DFT results

Ag₃RbI₆ (space group #65) was studied in PET-MAD-S 1.6 (machine-learned potential), where its volume of the conventional unit cell (20 atoms) equals 761.1 Å³.